## AlSe in P6_3/mmc, hexagonal, electrons
r2SCAN + SOC results
largest ratio of power factor to scattering time at 300 K with a thermopower of at least 100 μV/K in magnitude: 14 ×10¹⁰ W/(m K² s)

## ordered Zn0.5Hg0.5O in C2/c, monoclinic, -3% biaxial strain in the (001) plane
optPBE-vdW results
E(ε) − E(0): 8.349 meV per atom
mean in-plane stress σ∥ (positive = tensile): -2.959 GPa

## Ba2BiInS5 in Cmc2_1, orthorhombic
r2SCAN+rVV10 shifted to the HSE06 gap results
calculated absorption onset energy minus bandgap: 0.58 eV
threshold energy for direct absorption of 10 per micrometer: 3.46 eV
direct absorption coefficient at 589 nm: 0.00 per μm
limiting efficiency of a 0.5-micrometre-thick solar cell based on the direct absorption spectrum: 5.1 %

## SrPbPBr in Pmm2
rMGGAC results
E_onset (α = 10 μm⁻¹): 2.607 eV
R(589 nm): 20.93 %
real part of the complex refractive index at 589 nm: 2.615
k (589 nm): 0.401
real part of the complex refractive index at 193 nm: 1.232
k (193 nm): 1.051

## TaVO4 in P2/c, monoclinic, neutral oxygen vacancy, site 4g at 0.22 0.12 0.58, O-rich
r2SCAN+U results
change in total magnetic moment: 2 μB

## Al2NP in P3m1, trigonal, at 2.5 GPa
vdW-DF2 results
atomic volume: 15.9 A^3/atom

## Mo2CrMn3 in R-3m, +0.5% biaxial strain in the (0001) plane
HSE06 hybrid DFT results
calculated band gap: 0.00 eV

## SrB2O3(OH)2 in P2_1, monoclinic
r2SCAN+rVV10, Reuss's bound at 300 K results
bulk modulus (Reuss bound) at 300 K calculated with r²SCAN: 80.8 GPa